Simulation summary

Ti2Se2S [Immm] / r²SCAN / density: 4.91 g/cm³ / cohesive energy: 4.85 eV/atom / states at Fermi level: 0.618 per eV per atom